full-Heusler NbFe2Al (space group #225); DFT (PBEsol); cell volume (16 atoms): 200.0 Å³; volume per atom: 12.50 Å³
Zr3Rh2Pt (space group #123); hybrid DFT (HSE06); cell volume: 107.2 Å³; number of atoms in the cell: 6; volume per atom: 17.86 Å³
Ba2Zn4AlGaPb2 (space group #38); PET-MAD-S 1.6 (machine-learned potential); cell volume: 496.5 Å³; number of atoms in the cell: 20
CsBa3Si4 (space group #11); r²SCAN+rVV10; cell volume (16 atoms): 518.7 Å³
VIr5 (space group #65); DFT (r2SCAN); cell volume (12 atoms): 167.4 Å³; volume per atom: 13.95 Å³
Mg2ScAs2 (space group #164); HSE06+D3(BJ); cell volume (5 atoms): 97.89 Å³
Rb2NiScF6 (space group #139); r²SCAN+U; cell volume (20 atoms): 320.8 Å³
PbCd3S4 (space group Cm); DFT (PBEsol); cell volume: 402.5 Å³; number of formula units Z: 2
CdZn3O4 (space group #215); DFT (r2SCAN); cell volume: 102.4 Å³; number of formula units Z: 1
CrVF8 (space group #3); r²SCAN+U+rVV10; cell volume (80 atoms): 1047 Å³
MnCrI4 (space group P21212); r²SCAN+U+rVV10; cell volume: 404.2 Å³; number of formula units Z: 2; volume per atom: 33.68 Å³
zinc-blende BeSe (space group F-43m); DFT (r2SCAN); cell volume (Z = 4): 137.9 Å³
chalcopyrite LiGaSe2; HSE06+D3; cell volume: 353.1 Å³; number of formula units Z: 4
NbW2Mo3 (space group #12); DFT (PBEsol); cell volume (Z = 2): 189.2 Å³; volume per atom: 15.77 Å³
NbPt3 (space group #123); BEEF-vdW; cell volume: 65.17 Å³; number of formula units Z: 1; volume per atom: 16.29 Å³
BaCu2HfS4 (space group #23); DFT (PBEsol); cell volume (16 atoms): 363.0 Å³
In7N2P5 (space group #160); DFT (r2SCAN); cell volume (hexagonal axes): 951.9 Å³; number of atoms in the cell: 42
Cr2Ru5Rh5 (space group #47); DFT (PBEsol); cell volume (Z = 1): 157.1 Å³
rhombohedral Ba2BiTaO6; MACE-MPA-0+D3(BJ) (machine-learned potential); cell volume (hexagonal axes): 481.2 Å³; number of formula units Z: 3
NbMo3Co4Si4 (space group #6); DFT (r2SCAN); cell volume: 151.4 Å³; number of formula units Z: 1
ScCa2TaO6 (space group #25); MACE-MPA-0 (machine-learned potential); cell volume: 136.1 Å³; number of atoms in the cell: 10; volume per atom: 13.61 Å³
SrIn2Ag (space group P4/mmm); PET-OMat-S (machine-learned potential); cell volume (Z = 1): 106.0 Å³; volume per atom: 26.50 Å³
AsAlNP (space group #17); DFT (PBEsol); cell volume: 128.9 Å³; number of atoms in the cell: 8
HfVMo (space group #74); DFT (r2SCAN); cell volume (12 atoms): 203.6 Å³